crystal & symmetry & method & result \\
\hline
monoclinic O5SiSrZr & C2/c, no. 15 & r2SCAN meta-GGA & me* (DOS) 1.4 m_e; electron effective density of states (Nc) at room temperature 4.2e+19 cm⁻³; energy separation to the next conduction band 0.33 eV; valence-band hole effective mass 1.5 m_e; mdh* 8.6 m_e; effective valence band density of states (300 K) 6.4e+20 cm⁻³ \\
Na4TiS4 & P-421c & r2SCAN meta-GGA & me* (DOS) 2.8 m_e; electron effective density of states (Nc) at room temperature 1.2e+20 cm⁻³; energy separation to the next conduction band 0.06 eV; valence-band hole effective mass 2.1 m_e; mdh* 3.9 m_e; effective valence band density of states (300 K) 1.9e+20 cm⁻³ \\
orthorhombic AsAuK2 & Cmcm, no. 63 & r2SCAN+rVV10 & me* (DOS) 0.42 m_e; electron effective density of states (Nc) at room temperature 6.8e+18 cm⁻³; energy separation to the next conduction band 0.50 eV; valence-band hole effective mass 2.4 m_e; mdh* 3.4 m_e; effective valence band density of states (300 K) 1.6e+20 cm⁻³ \\
orthorhombic CaGd2O4 & Pnma, no. 62 & r2SCAN meta-GGA & me* (DOS) 1.2 m_e; electron effective density of states (Nc) at room temperature 3.3e+19 cm⁻³; CB1–CB2 separation within the CBM spin channel 0.26 eV; valence-band hole effective mass 5.4 m_e; mdh* 7.2 m_e; effective valence band density of states (300 K) 4.8e+20 cm⁻³ \\
cubic O4PbTl2 & Fd-3m, no. 227 & r2SCAN meta-GGA & me* (DOS) 7.2 m_e; electron effective density of states (Nc) at room temperature 4.8e+20 cm⁻³; energy separation to the next conduction band 0.70 eV; valence-band hole effective mass 1.4 m_e; mdh* 11 m_e; effective valence band density of states (300 K) 9.2e+20 cm⁻³ \\
monoclinic C20H14F2N2 & P2_1/c, no. 14 & r2SCAN+rVV10 & me* (DOS) 4.5 m_e; electron effective density of states (Nc) at room temperature 2.4e+20 cm⁻³; energy separation to the next conduction band 0.00 eV; valence-band hole effective mass 0.72 m_e; mdh* 2.6 m_e; effective valence band density of states (300 K) 1.1e+20 cm⁻³ \\
monoclinic Ac2NpS6Tl2 & C2/m, no. 12 & r2SCAN+rVV10 & me* (DOS) 7.0 m_e; electron effective density of states (Nc) at room temperature 4.6e+20 cm⁻³; CB1–CB2 separation within the CBM spin channel 0.00 eV; valence-band hole effective mass 1.9 m_e; mdh* 3.8 m_e; effective valence band density of states (300 K) 1.9e+20 cm⁻³ \\
monoclinic Cr2NaO8Rh & C2/m, no. 12 & r2SCAN meta-GGA & me* (DOS) 2.4 m_e; electron effective density of states (Nc) at room temperature 9.1e+19 cm⁻³; energy separation to the next conduction band 0.44 eV; valence-band hole effective mass 2.7 m_e; mdh* 8.7 m_e; effective valence band density of states (300 K) 6.4e+20 cm⁻³ \\